Simulation summary

Ga₂In₆NAs₇ (P1) | DFT-PBEsol | unit cell volume (Z = 1) 361.6 Å³
Fe3Zn (Cmmm) | DFT-r2SCAN | volume of the unit cell (Z = 2) 97.52 Å³